First-principles data

Calculations on 1T'-WTe2 (space group P21/m) with r²SCAN+rVV10 yield a position of the reflectivity dip of 660 nm and a reflectance at the local minimum of the reflection spectrum of 35 %. Calculations on AlRhNiMn (space group F$\bar{4}$3m) with r²SCAN yield a position of the reflectivity dip of 450 nm and a reflectance at the local minimum of the reflection spectrum of 39 %. Calculations on Zn$_2$Rh$_4$NiTi (space group P4/mmm) with r²SCAN yield a position of the reflectivity dip of 690 nm and a reflectance at the local minimum of the reflection spectrum of 58 %. Calculations on Bi$_3$SrBa$_4$O$_{12}$ (space group C2/m) with r²SCAN yield a position of the reflectivity dip of 460 nm and a reflectance at the local minimum of the reflection spectrum of 13 %. With r²SCAN, we obtain for Mg$_2$CaSr (space group P4/mmm) a position of the reflectivity dip of 580 nm and a reflectance at the local minimum of the reflection spectrum of 56 %. Calculations on Ti2VB4 (space group Immm) with r²SCAN yield a position of the reflectivity dip of 440 nm and a reflectance at the local minimum of the reflection spectrum of 44 %. Calculations on Au$_5$AgLa$_6$ (space group Immm) with r²SCAN yield a position of the reflectivity dip of 700 nm and a reflectance at the local minimum of the reflection spectrum of 55 %. Calculations on Ga$_2$Nb$_3$TaC$_2$ (space group P3m1) with r²SCAN yield a position of the reflectivity dip of 580 nm and a reflectance at the local minimum of the reflection spectrum of 47 %. Calculations on KNiC$_2$O$_6$ (space group R$\bar{3}$) with r²SCAN+U yield a position of the reflectivity dip of 400 nm and a reflectance at the local minimum of the reflection spectrum of 3 %. With r²SCAN, we obtain for Zn$_2$Ni (space group Pnma) a position of the reflectivity dip of 450 nm and a reflectance at the local minimum of the reflection spectrum of 44 %. With r²SCAN+rVV10, we obtain for La$_6$P$_2$TeS$_3$ (space group C2/m) a position of the reflectivity dip of 650 nm and a reflectance at the local minimum of the reflection spectrum of 7 %. Calculations on Heusler AlCrFe$_2$ with r²SCAN yield a position of the reflectivity dip of 530 nm and a reflectance at the local minimum of the reflection spectrum of 54 %. Calculations on Y2Ge3 (space group P4/mbm) with r²SCAN yield a position of the reflectivity dip of 410 nm and a reflectance at the local minimum of the reflection spectrum of 49 %. Calculations on Au$_6$ZrSc (space group Pmm2) with r²SCAN yield a position of the reflectivity dip of 430 nm and a reflectance at the local minimum of the reflection spectrum of 38 %. With r²SCAN, we obtain for ScFe2RuC (space group P4/mmm) a position of the reflectivity dip of 470 nm and a reflectance at the local minimum of the reflection spectrum of 41 %. Calculations on CdTb$_2$Ge$_2$ (space group P4/mbm) with r²SCAN yield a position of the reflectivity dip of 700 nm and a reflectance at the local minimum of the reflection spectrum of 44 %. Calculations on AlIn$_5$Sr (space group P4/mmm) with r²SCAN yield a position of the reflectivity dip of 440 nm and a reflectance at the local minimum of the reflection spectrum of 68 %. Calculations on In$_3$AgMg$_4$Ba$_2$ (space group P$\bar{4}$m2) with r²SCAN yield a position of the reflectivity dip of 510 nm and a reflectance at the local minimum of the reflection spectrum of 44 %. Calculations on Pt$_6$MgY (space group P4/mmm) with r²SCAN yield a position of the reflectivity dip of 630 nm and a reflectance at the local minimum of the reflection spectrum of 50 %. Calculations on SnTiSe$_3$ (space group P2$_1$/m) with r²SCAN+rVV10 yield a position of the reflectivity dip of 580 nm and a reflectance at the local minimum of the reflection spectrum of 32 %. Calculations on NiCo$_3$ (space group R$\bar{3}$m) with r²SCAN yield a position of the reflectivity dip of 500 nm and a reflectance at the local minimum of the reflection spectrum of 59 %. Calculations on Au$_5$PtCa$_6$ (space group Cmmm) with r²SCAN yield a position of the reflectivity dip of 630 nm and a reflectance at the local minimum of the reflection spectrum of 46 %. With r²SCAN+rVV10, we obtain for Ni$_2$AsS$_2$ (space group P6$_3$/mmc) a position of the reflectivity dip of 570 nm and a reflectance at the local minimum of the reflection spectrum of 48 %. With r²SCAN, we obtain for PtCa$_3$Ge$_3$ (space group C2/m) a position of the reflectivity dip of 690 nm and a reflectance at the local minimum of the reflection spectrum of 36 %.